When the wurtz-stannite CdAg2GeS4(010) surface (terminated by Ag2S2 over GeS, from the bulk band edges) is calculated with HSE06, the surface EA is 4.4 eV.
We ran r2SCAN on Zn3PtNb2 (space group No. 194) and found that its interband contribution to ε_2 at 3 eV is 14 and its interband contribution to ε_2 at 5 eV is 5.6.
When Cu3AuS2 (space group P1) is calculated with r2SCAN, the F_vib(50 K) is 30 meV atom⁻¹, the F_vib(100 K) is 24 meV atom⁻¹, the F_vib(200 K) is 0.0 meV atom⁻¹, the F_vib(298 K) is -35 meV atom⁻¹, the F_vib(600 K) is -183 meV atom⁻¹ and the F_vib(1000 K) is -439 meV atom⁻¹.
We ran r2SCAN on Ir6MgP4 (space group No. 187) and found that its interband contribution to ε_2 at 0.5 eV is 38, its interband contribution to ε_2 at 0.75 eV is 31, its interband contribution to ε_2 at 1 eV is 22, its interband contribution to ε_2 at 1.25 eV is 15, its interband contribution to ε_2 at 1.5 eV is 14 and its interband contribution to ε_2 at 2 eV is 12.
We ran r2SCAN+rVV10 on TlRbCl3 (space group No. 148) and found that its distance to the convex hull is 29 meV atom⁻¹, its E_coh is 2.99 eV atom⁻¹, its mass per unit volume is 4.10 g/cm^3 and its spin-orbit-corrected formation energy per atom is -1.544 eV atom⁻¹.
When MgCu2O4 (space group No. 88) is calculated with r2SCAN shifted to the HSE06 gap, the computed excess of the optical onset over the energy gap is 0.19 eV, the direct absorption onset at α = 10 μm⁻¹ is 2.69 eV, the linear absorption coefficient (direct transitions, 589 nm) is 0.00 per μm and the photovoltaic efficiency limit of a 0.5 μm film from direct optical transitions is 15.7 %.
When CrTiSb (space group No. 62) is calculated with r2SCAN, the bulk modulus is 94 GPa.
We ran r2SCAN+rVV10 on CoRb2Te2 (space group No. 72) and found that its conduction-band density-of-states effective mass is 14 m0, its effective density of states at the conduction band edge at 300 K is 1.3e+21 cm^-3, its ΔE to next CB (same spin) is 0.03 eV, its effective mass of holes is 3.4 m0, its effective hole mass for density of states calculations is 7.9 m0 and its valence-band effective DOS at 300 K is 5.6e+20 cm^-3.